CoPt2Pd (P4/mmm), spins up-up-down-down; OFR2; magnetic moment: 0.0 μ_B/atom
Sc11Ga10 (I4/mmm); DFT (r2SCAN); magnetic moment: 0.0 μ_B/atom
Sc2Fe9Ga (P4/mmm); hybrid DFT (HSE06); magnetic moment: 1.8 μ_B/atom
Na3MnRh2S6 (C2/m); DFT (r2SCAN); magnetic moment: 0.0 μ_B/atom
Ta5Fe (P4/mmm), (101) facet, 12.1 Å film; DFT (PBEsol); magnetic moment: 0.0 μ_B/atom
Co2Ge (Pnma); DFT (r2SCAN); magnetic moment: 0.6 μ_B/atom
SrH2Cl4 (Fdd2); DFT (r2SCAN); magnetic moment: 0.0 μ_B/atom
SrNb (Pbcm); DFT (r2SCAN) (remark: the magnetic order is undecided); magnetic moment: 0.0 μ_B/atom
CdInSbTe (R3m); r²SCAN+rVV10; magnetic moment: 0.0 μ_B/atom
Cu3Nb2O8 (P-1); r²SCAN+U; magnetic moment: 0.0 μ_B/atom
Y2PdSn (P21/m); r²SCAN+rVV10; magnetic moment: 0.0 μ_B/atom
K2(O2)F2 (P2_1/c); DFT (r2SCAN); magnetic moment: 0.2 μ_B/atom
Zr2CoNi6 (C2/m); DFT (r2SCAN) (remark: the magnetic order is undecided); magnetic moment: 0.3 μ_B/atom
Cs2CaCrBr6 (C2/m); r²SCAN+U+rVV10; magnetic moment: 0.0 μ_B/atom
CoHfF6 (C2/m); r²SCAN+U+rVV10; magnetic moment: 0.0 μ_B/atom
CaFe3O5 (Cmcm); r²SCAN+U; magnetic moment: 0.0 μ_B/atom
FeIr2Ga (Fm-3m), at 6 GPa; LAK; magnetic moment: 1.2 μ_B/atom
CaLa2MoO6 (P2_1/c); r²SCAN+U; magnetic moment: 0.0 μ_B/atom
InIrO (P-4m2); DFT (r2SCAN); magnetic moment: 0.0 μ_B/atom
SrCaTe2 (R-3m); r²SCAN+rVV10; magnetic moment: 0.0 μ_B/atom
As2Te3 (Pnma); HSE06+D3; magnetic moment: 0.0 μ_B/atom
CrTiO5 (Pnma); r²SCAN+U; magnetic moment: 0.0 μ_B/atom
Na2ThOs4Si2P2 (Immm); DFT (r2SCAN); magnetic moment: 0.0 μ_B/atom